Computed values

formula & symmetry & functional & result \\
\hline
KNa3Ag8S6 & #8 & DFT (r2SCAN) & unit-cell volume (36 atoms) 754.1 Å³ \\
Ge3Sn4 & #164 & DFT (r2SCAN) & unit-cell volume (Z = 1) 173.1 Å³; volume per atom 24.72 Å³ \\